DFT results

GFN1-xTB (tight binding) predicts that B2NAs (Amm2) (remark: doubtful: it relaxed to a cell whose proportions differ from the given one's by over 8%) has a conventional cell volume of 93.12 Å³, a number of atoms in the cell of 8 and a volume per atom of 11.64 Å³.
r2SCAN predicts that Be7BAs3 (Amm2) has a unit-cell volume (Z = 2) of 266.0 Å³ and a volume per atom of 12.09 Å³.